Computed values

With r2SCAN+rVV10, we obtain for BeNiO3 (space group C2/m) a volume of the unit cell (20 atoms) of 159.8 Å³.